hexagonal MoVTe₄ (space group #187)
functional: rVV10
total spin moment per formula unit: 0.96 μB